| Crystal | Symmetry | Method | Result |
|---|---|---|---|
| RbPbO₄B | Pnma, #62 | r2SCAN | cell volume V (Z = 4) 416.4 Å³ |
| ZrBa₆O₈ | Fm3̄m, #225 | SevenNet-l3i5 (machine-learned potential) | unit cell volume (60 atoms) 1299 Å³; volume per atom 21.65 Å³ |